Calculated properties

anti-CdCl2-type Cs2O / r2SCAN+rVV10 / bulk modulus 15 GPa
ordered InSe0.5S0.5 (space group R3m) / HSE06 / formation energy -0.63 eV/atom
Cl2OTa (space group C2/m) / r2SCAN+rVV10 / density 5.59 g/cm³ / energy above competing phases -10 meV/atom / cohesive energy 5.61 eV/atom
double perovskite Ba2IrO6Y / r²SCAN / largest atomic moment 0.85 μB / magnetisation 0.16 T / size of the spin polarisation at Fermi level 100 % / lead of parallel spins over the best other order 45.1 meV per magnetic atom
Rh2IrH2 (space group I4/mmm) / r²SCAN / density 14.21 g/cm³ / energy above competing phases 138 meV/atom / cohesive energy 4.42 eV/atom / states at Fermi level 0.87 per eV per atom
Ca2N3Ta (space group C2/m) / PBE / density 6.44 g/cm³ / energy above competing phases 45 meV/atom / cohesive energy 5.85 eV/atom
Sc5Pt9Si7 (space group P-6), (10-11) surface / r²SCAN / surface energy 1.84 J/m2
HfRuPtSi2 (space group I-4m2) / PBEsol / volume 15.2 Å³/atom